Simulation summary

Compound	Space group	Case	Functional	Remark	Result
ordered MoSe1.5S0.5	#156	H interstitial	HSE06	-	(0/+) thermodynamic transition level above the valence band edge 1.00 eV; donor ionization energy (0/+) 0.22 eV
cubic K3Sb	-	Se incorporated on the Sb sublattice	r2SCAN+rVV10 with HSE06 band edges	-	(0/+) thermodynamic transition level above the valence band edge 1.46 eV; donor ionization energy (0/+) 0.01 eV
non-crystalline Al2O3	-	Se incorporated on the Al site, site-to-site average	HSE06	this method failed its lab check; a learned potential made the glass	(2+/3+) thermodynamic transition level above the valence band edge 0.22 eV; (2+/3+) thermodynamic transition level below the conduction band edge 5.24 eV; (+/2+) thermodynamic transition level above the valence band edge 0.25 eV; (+/2+) thermodynamic transition level below the conduction band edge 5.22 eV; (0/+) thermodynamic transition level above the valence band edge 2.97 eV; donor ionization energy (0/+) 2.50 eV
Mg3WN4	Pmn21	W on N's site, site 2a at 0 0.83 0.14	r2SCAN with HSE06 band edges	further charges may be stable	(-/+) thermodynamic transition level above the valence band edge 3.45 eV; (-/+) thermodynamic transition level below the conduction band edge 1.38 eV; (2-/-) thermodynamic transition level above the valence band edge 4.03 eV; (3-/2-) thermodynamic transition level above the valence band edge 4.67 eV
As2Se3	#2	Se on the As site, 2i site at (0.39, 0.69, 0.67)	HSE06	-	(0/+) thermodynamic transition level above the valence band edge 0.81 eV; donor ionization energy (0/+) 1.09 eV; acceptor ionization energy (-/0) 0.92 eV; (-/0) thermodynamic transition level below the conduction band edge 0.98 eV
Ga3AlN4	P-43m	Ga vacancy	HSE06	further charges may be stable	(+/3+) thermodynamic transition level above the valence band edge 0.80 eV; (+/3+) thermodynamic transition level below the conduction band edge 2.83 eV; (0/+) thermodynamic transition level above the valence band edge 0.91 eV; donor ionization energy (0/+) 2.72 eV; acceptor ionization energy (-/0) 1.70 eV; (-/0) thermodynamic transition level below the conduction band edge 1.93 eV
MgSiO3 ilmenite	-	Si self-interstitial	HSE06	-	(0/+) thermodynamic transition level above the valence band edge 6.15 eV; donor ionization energy (0/+) 1.98 eV; (2-/0) thermodynamic transition level above the valence band edge 6.98 eV; (2-/0) thermodynamic transition level below the conduction band edge 1.15 eV
CuAu-ordered GaAs0.5P0.5	-	As self-interstitial	HSE06	-	acceptor ionization energy (-/0) 1.02 eV; (-/0) thermodynamic transition level below the conduction band edge 0.87 eV
Sr2MgBiSb	#36	Li incorporated on the Mg sublattice	DD-RSH-CAM	-	acceptor ionization energy (-/0) 0.03 eV; (-/0) thermodynamic transition level below the conduction band edge 1.22 eV
orthorhombic Ca2Ge	-	Li incorporated on the Ca sublattice, on the 4c site with fractional coordinates (0.15, 0.25, 0.58)	DD-RSH-CAM	-	acceptor ionization energy (-/0) 0.00 eV; (-/0) thermodynamic transition level below the conduction band edge 0.69 eV
o-HfO2	#29	Mg incorporated on the Hf sublattice adjacent to a vacant O site	HSE06	-	acceptor ionization energy (-/0) 4.50 eV; (-/0) thermodynamic transition level below the conduction band edge 1.59 eV; (2-/-) thermodynamic transition level above the valence band edge 4.62 eV; (2-/-) thermodynamic transition level below the conduction band edge 1.46 eV; (4-/2-) thermodynamic transition level above the valence band edge 5.69 eV; (4-/2-) thermodynamic transition level below the conduction band edge 0.40 eV
β-SrCN2	-	N self-interstitial	HSE06	-	(0/+) thermodynamic transition level above the valence band edge 0.94 eV; donor ionization energy (0/+) 3.44 eV; acceptor ionization energy (-/0) 2.15 eV; (-/0) thermodynamic transition level below the conduction band edge 2.23 eV; (2-/-) thermodynamic transition level above the valence band edge 3.75 eV; (2-/-) thermodynamic transition level below the conduction band edge 0.64 eV
MgZnSe2	Cm	Al on Mg's site, site 2a at 0.25 0 0.74	r2SCAN+rVV10 with HSE06 band edges	-	(0/+) thermodynamic transition level above the valence band edge 2.96 eV; donor ionization energy (0/+) 0.04 eV
BaAg2PdF6	#12	F self-interstitial	DD-RSH-CAM	further charges may be stable	acceptor ionization energy (-/0) 2.02 eV; (-/0) thermodynamic transition level below the conduction band edge 4.33 eV
Zn3BeSe4	#215	Zn on the Se site	r2SCAN with HSE06 band edges	-	(+/2+) thermodynamic transition level above the valence band edge 1.27 eV; (+/2+) thermodynamic transition level below the conduction band edge 1.71 eV; (0/+) thermodynamic transition level above the valence band edge 1.49 eV; donor ionization energy (0/+) 1.50 eV; acceptor ionization energy (-/0) 2.22 eV; (-/0) thermodynamic transition level below the conduction band edge 0.77 eV
wurtz-kesterite Ag2CdSnS4	-	Sr incorporated on the Ag sublattice, Wyckoff site 2a, x = 0, y = 0.16, z = 0	r2SCAN+rVV10 with HSE06 band edges	-	(0/+) thermodynamic transition level above the valence band edge 1.56 eV; donor ionization energy (0/+) 0.02 eV
ZnAlAsS	R3m	O on As's site	HSE06	-	(-/+) thermodynamic transition level above the valence band edge 1.72 eV; (-/+) thermodynamic transition level below the conduction band edge 0.55 eV
La3CoWO6S3	#176	vacant W site	r2SCAN with HSE06 band edges	-	(6-/5-) thermodynamic transition level above the valence band edge 1.17 eV; (6-/5-) thermodynamic transition level below the conduction band edge 0.80 eV
GaAl3O6	R-3	interstitial H	HSE06	-	(-/+) thermodynamic transition level above the valence band edge 5.06 eV; (-/+) thermodynamic transition level below the conduction band edge 1.82 eV
Ba2AlNbO6	#225	vacant O site	DD-RSH-CAM	-	(+/2+) thermodynamic transition level above the valence band edge 3.94 eV; (+/2+) thermodynamic transition level below the conduction band edge 1.62 eV; (0/+) thermodynamic transition level above the valence band edge 4.26 eV; donor ionization energy (0/+) 1.30 eV; acceptor ionization energy (-/0) 5.05 eV; (-/0) thermodynamic transition level below the conduction band edge 0.51 eV
Sn(SeO3)2	P21/c	O vacancy, site 4e at 0.28 0.16 0.2	HSE06	-	(+/2+) thermodynamic transition level above the valence band edge 1.82 eV; (+/2+) thermodynamic transition level below the conduction band edge 3.13 eV; (0/+) thermodynamic transition level above the valence band edge 2.24 eV; donor ionization energy (0/+) 2.72 eV; acceptor ionization energy (-/0) 3.91 eV; (-/0) thermodynamic transition level below the conduction band edge 1.05 eV
cordierite (Mg2Al4Si5O18)	-	P incorporated on the Si sublattice, Wyckoff site 4a, x = 0, y = 0, z = 0.25	HSE06	-	(-/+) thermodynamic transition level above the valence band edge 5.57 eV; (-/+) thermodynamic transition level below the conduction band edge 1.16 eV
Ag2Zn3F8	#12	Ag on the Zn site, Wyckoff position 4h (0, 0.26, 0.5)	r2SCAN with HSE06 band edges	-	(0/+) thermodynamic transition level above the valence band edge 0.91 eV; donor ionization energy (0/+) 2.68 eV; acceptor ionization energy (-/0) 1.71 eV; (-/0) thermodynamic transition level below the conduction band edge 1.89 eV
C	#227	Mg substitutional adjacent to an O substitutional	r2SCAN	-	(+/2+) thermodynamic transition level above the valence band edge -0.06 eV; (0/+) thermodynamic transition level above the valence band edge 0.94 eV; acceptor ionization energy (-/0) 1.77 eV; (2-/-) thermodynamic transition level above the valence band edge 3.44 eV